Crystal & Space group & Method & Electronic DOS at the Fermi energy [per eV per atom] \\
\hline
Ba1 Cu3 Si2 & C2/m & r2SCAN meta-GGA & 0.41 \\
La4 S7 Sc1 & Cm & r²SCAN+rVV10 & 0.14 \\
Cu2 Pd3 Y1 & P6/mmm & r2SCAN meta-GGA & 0.46 \\
Ag1 Au2 Ca6 & Immm & r2SCAN meta-GGA & 0.71 \\
Au4 Ir1 Sc5 & P4/mmm & r2SCAN meta-GGA & 0.60 \\
CoNi2Zn4 & I4/mmm & r2SCAN meta-GGA & 0.37 \\
ordered Hf0.5Ti1.5Cu & P4mm & r2SCAN meta-GGA & 0.47 \\
Sr2InAl & P4/mmm & r2SCAN meta-GGA & 0.52 \\
B6 Ni21 V2 & Fm-3m & r2SCAN meta-GGA & 0.74 \\
CrNi6Zn3 & P21/m & r2SCAN meta-GGA & 0.78 \\
Au3 Ca2 Cu1 & Fmmm & r2SCAN meta-GGA & 0.30 \\
ordered Fe2NiGe0.5Si0.5 & P-4m2 & r2SCAN meta-GGA & 0.43 \\
Mg1 Sc5 Zr2 & P-1 & r2SCAN meta-GGA & 1.17 \\
Co9 Ga1 V2 & P4/mmm & r2SCAN meta-GGA & 0.73 \\
Au5 Ca6 Zn1 & Immm & r2SCAN meta-GGA & 0.69 \\
Hf2CoCuSn2 & P3m1 & r2SCAN meta-GGA & 0.11 \\
Ho5 Mg24 & I-43m & r2SCAN meta-GGA & 0.61 \\
Ru2 Ta2 Y1 & I4/mmm & r2SCAN meta-GGA & 0.62 \\
Ba1 Ca1 F1 & P4/nmm & r²SCAN+rVV10 & 0.27 \\
ordered W0.5Mo0.5Rh2 & C2/m & r2SCAN meta-GGA & 1.01 \\
Au1 Mg1 Pd1 Zn1 & Pmmm & r2SCAN meta-GGA & 0.32 \\
C1 Ca1 Fe2 Si1 & Cmcm & r2SCAN meta-GGA & 0.44 \\
Al1 Au1 Mn1 Pd1 & F-43m & r2SCAN meta-GGA & 0.36 \\
Ag2 Al1 Ba6 & Immm & r2SCAN meta-GGA & 0.75 \\